Simulation summary

Task: estimate the r²SCAN with HSE06 band edges result for a Si vacancy in α-calcium silicon nitride (growth environment most conducive to this defect, lattice site 8c (0.18, 0.23, 0.44)).
Answer: formation energy with Fermi level at valence band top (charge -3) 12.06 eV

Q: What does r²SCAN+rVV10 with HSE06 band edges give for Si substituting for Al in aluminum antimonide (F-43m, No. 216) (growth conditions most conducive to defect formation)?
A: The formation energy with Fermi level at valence band top (charge +1) is 0.04 eV, the formation energy with Fermi level at valence band top (charge -1) is 2.95 eV and the formation energy with Fermi level at valence band top (charge -2) is 5.04 eV.

Task: estimate the r²SCAN with HSE06 band edges result for Li substituting for Cd in CdZnS2 (Pmc21, No. 26) (growth conditions most conducive to defect formation).
Answer: formation energy with Fermi level at valence band top (charge +1) 1.08 eV, formation energy with Fermi level at valence band top (charge 0) 1.15 eV and formation energy with Fermi level at valence band top (charge -1) 1.40 eV

Q: What does r²SCAN with HSE06 band edges give for an O vacancy in Sn7GeO16 (Immm, No. 71) (Wyckoff 8l, (x, y, z) = (0, 0.19, 0.38), allowed chemical potentials minimizing the defect's ΔHf)?
A: The formation energy with Fermi level at valence band top (charge +2) is -3.10 eV.

Task: estimate the r²SCAN with HSE06 band edges result for S substituting for O in β-tellurium trioxide (in equilibrium with the competing phases the host would decompose into) (remark: further charges may be stable).
Answer: formation energy with Fermi level at valence band top (charge +3) 1.24 eV, formation energy with Fermi level at valence band top (charge +2) 2.80 eV, formation energy with Fermi level at valence band top (charge +1) 5.42 eV and formation energy with Fermi level at valence band top (charge 0) 7.73 eV

Q: What does r²SCAN with HSE06 band edges give for Mg on Al's site in Al2MoO6 (P42/mnm) (in the growth that favours it most) (remark: further charges may be stable)?
A: The formation energy with Fermi level at valence band top (charge 0) is 1.76 eV and the formation energy with Fermi level at valence band top (charge -1) is 2.21 eV.

Q: What does r²SCAN with HSE06 band edges give for Li on Ca's site in Ca2Zr3O8 (C2/m) (in the growth that favours it most) (remark: further charges may be stable)?
A: The formation energy with Fermi level at valence band top (charge +1) is 2.75 eV, the formation energy with Fermi level at valence band top (charge 0) is 2.37 eV and the formation energy with Fermi level at valence band top (charge -1) is 3.58 eV.

Task: estimate the r²SCAN+rVV10 with HSE06 band edges result for the Te self-interstitial in Ta6O13(TeO3)2 (P63/m, No. 176) (growth conditions most conducive to defect formation) (remark: further charges may be stable).
Answer: formation energy with Fermi level at valence band top (charge +4) -6.88 eV, formation energy with Fermi level at valence band top (charge +3) -4.61 eV, formation energy with Fermi level at valence band top (charge +2) -2.63 eV, formation energy with Fermi level at valence band top (charge +1) 0.28 eV, formation energy with Fermi level at valence band top (charge 0) 2.81 eV and formation energy with Fermi level at valence band top (charge -1) 5.52 eV

Task: estimate the r²SCAN+rVV10 with HSE06 band edges result for a Se-on-Te antisite defect in Cu2HgSiTe2Se2 (C2, No. 5) (growth conditions most conducive to defect formation).
Answer: formation energy with Fermi level at valence band top (charge 0) 0.06 eV

Task: estimate the r²SCAN with HSE06 band edges result for F substituting for O in beta-RbSmMo2O8 (8d (0.24, 0.41, 0.68), at the defect's most favourable chemical potentials).
Answer: formation energy with Fermi level at valence band top (charge +1) -2.45 eV and formation energy with Fermi level at valence band top (charge 0) 1.38 eV

Q: What does r²SCAN with HSE06 band edges give for Y on C's site in 4H-SiC (P63mc) (site 2a at 0 0 0.19, in the growth that favours it most) (remark: further charges may be stable)?
A: The formation energy with Fermi level at valence band top (charge +3) is 6.08 eV, the formation energy with Fermi level at valence band top (charge +2) is 7.36 eV, the formation energy with Fermi level at valence band top (charge +1) is 9.45 eV, the formation energy with Fermi level at valence band top (charge 0) is 12.09 eV and the formation energy with Fermi level at valence band top (charge -1) is 14.70 eV.

Q: What does r²SCAN with HSE06 band edges give for a N vacancy in SrTiN2 (P4/nmm, No. 129) (2a (0.75, 0.25, 0), allowed μi giving the lowest defect ΔHf)?
A: The formation energy with Fermi level at valence band top (charge +3) is -2.69 eV, the formation energy with Fermi level at valence band top (charge +2) is -2.14 eV, the formation energy with Fermi level at valence band top (charge +1) is -1.15 eV and the formation energy with Fermi level at valence band top (charge 0) is 0.80 eV.

Q: What does r²SCAN with HSE06 band edges give for the O self-interstitial in zircon-type scandium phosphate (I41/amd, No. 141) (growth conditions most conducive to defect formation) (remark: further charges may be stable)?
A: The formation energy with Fermi level at valence band top (charge +2) is 2.74 eV, the formation energy with Fermi level at valence band top (charge +1) is 2.92 eV, the formation energy with Fermi level at valence band top (charge 0) is 4.05 eV, the formation energy with Fermi level at valence band top (charge -1) is 7.58 eV and the formation energy with Fermi level at valence band top (charge -2) is 11.02 eV.

Task: estimate the r²SCAN with HSE06 band edges result for a Te-on-Zn antisite defect in Zn3TeS2 (Cc, No. 9) (4a (0.04, 0.4, 0.03), allowed μi giving the lowest defect ΔHf).
Answer: formation energy with Fermi level at valence band top (charge +2) 1.02 eV, formation energy with Fermi level at valence band top (charge +1) 1.50 eV, formation energy with Fermi level at valence band top (charge 0) 2.55 eV, formation energy with Fermi level at valence band top (charge -1) 4.21 eV and formation energy with Fermi level at valence band top (charge -2) 6.13 eV

Q: What does r²SCAN with HSE06 band edges give for S on N's site in gamma-Si3N4 (Fd-3m) (in the growth that favours it most)?
A: The formation energy with Fermi level at valence band top (charge +1) is 1.08 eV.

Q: What does r²SCAN with HSE06 band edges give for a Si vacancy in pyrope garnet Mg3Al2Si3O12 (growth conditions most conducive to defect formation) (remark: further charges may be stable)?
A: The formation energy with Fermi level at valence band top (charge +2) is 2.11 eV, the formation energy with Fermi level at valence band top (charge +1) is 3.98 eV, the formation energy with Fermi level at valence band top (charge 0) is 6.46 eV, the formation energy with Fermi level at valence band top (charge -1) is 9.76 eV, the formation energy with Fermi level at valence band top (charge -2) is 12.68 eV and the formation energy with Fermi level at valence band top (charge -3) is 15.92 eV.

Q: What does r²SCAN with HSE06 band edges give for Ti substituting for Ta in double perovskite Sr2ScTaO6 (P21/c, No. 14) (growth conditions most conducive to defect formation) (remark: further charges may be stable)?
A: The formation energy with Fermi level at valence band top (charge +1) is 0.39 eV, the formation energy with Fermi level at valence band top (charge 0) is 1.12 eV, the formation energy with Fermi level at valence band top (charge -1) is 2.10 eV and the formation energy with Fermi level at valence band top (charge -2) is 7.04 eV.

Task: estimate the r²SCAN with HSE06 band edges result for Sn on In's site in Cu2InGaS4 (I-4) (in the growth that favours it most).
Answer: formation energy with Fermi level at valence band top (charge +1) -0.34 eV, formation energy with Fermi level at valence band top (charge 0) 0.91 eV and formation energy with Fermi level at valence band top (charge -1) 2.47 eV

Q: What does r²SCAN+rVV10 with HSE06 band edges give for a Zn-on-Cd antisite defect in CdZnSe2 (I-42d, No. 122) (growth conditions most conducive to defect formation)?
A: The formation energy with Fermi level at valence band top (charge 0) is 0.07 eV.

Task: estimate the r²SCAN with HSE06 band edges result for Cl substituting for O in BeSeO3·H2O (P212121, No. 19) (4a (0.23, 0.42, 0.14), allowed μi giving the lowest defect ΔHf).
Answer: formation energy with Fermi level at valence band top (charge +1) -0.61 eV, formation energy with Fermi level at valence band top (charge 0) 3.07 eV and formation energy with Fermi level at valence band top (charge -1) 6.58 eV

Q: What does r²SCAN with HSE06 band edges give for N substituting for Sb in half-Heusler ScNiSb (F-43m, No. 216) (growth conditions most conducive to defect formation)?
A: The formation energy with Fermi level at valence band top (charge 0) is 5.57 eV, the formation energy with Fermi level at valence band top (charge -1) is 5.59 eV and the formation energy with Fermi level at valence band top (charge -2) is 5.99 eV.

Q: What does r²SCAN with HSE06 band edges give for Be substituting for B in Li2B6O9F2 (Cc, No. 9) (4a (0.04, 0.37, 0.6), allowed μi giving the lowest defect ΔHf) (remark: further charges may be stable)?
A: The formation energy with Fermi level at valence band top (charge 0) is 1.65 eV and the formation energy with Fermi level at valence band top (charge -1) is 4.74 eV.

Q: What does r²SCAN with HSE06 band edges give for As on Si's site in coesite (SiO2) (C2/c) (site 8f at 0.22 0.41 0.46, in the growth that favours it most)?
A: The formation energy with Fermi level at valence band top (charge +1) is -2.10 eV, the formation energy with Fermi level at valence band top (charge 0) is 2.16 eV and the formation energy with Fermi level at valence band top (charge -1) is 6.43 eV.

Q: What does r²SCAN with HSE06 band edges give for Sn substituting for Bi in BiB2O4F (P32, No. 145) (growth conditions most conducive to defect formation)?
A: The formation energy with Fermi level at valence band top (charge +1) is -1.66 eV, the formation energy with Fermi level at valence band top (charge 0) is 1.32 eV and the formation energy with Fermi level at valence band top (charge -1) is 3.96 eV.